Simulation summary

BaAuZn (#71) by r²SCAN => cell volume per atom 28.0 A^3/atom
Cd2ZnHgTe4 (#25) by GGA-PBEsol => cell volume per atom 32.5 A^3/atom
Sr2Sc2O5 (P4/mmm), -3% uniaxial strain along [100] by r²SCAN => cell volume per atom 14.5 A^3/atom
GaAl3As2Sb2 (P3m1) by r²SCAN => cell volume per atom 26.1 A^3/atom
PtAsTe (#198) by r²SCAN => cell volume per atom 21.5 A^3/atom
Co2AgCu2 (#166) by GGA-PBEsol => cell volume per atom 12.2 A^3/atom
MgGa2Te4 (#82) by r²SCAN => cell volume per atom 32.7 A^3/atom
LaNiRuSi2 (#129) by PET-OMat-S (machine-learned potential) => cell volume per atom 17.0 A^3/atom
Y2ScMgN (P4/mmm) by r²SCAN => cell volume per atom 21.6 A^3/atom
Ti2Al (#189) by PET-OMat-S (machine-learned potential) => cell volume per atom 16.9 A^3/atom
Fe2ScSbS5 (C2/m) by r2SCAN+rVV10 => cell volume per atom 20.9 A^3/atom
GeB3 (Imma) by r²SCAN => cell volume per atom 10.6 A^3/atom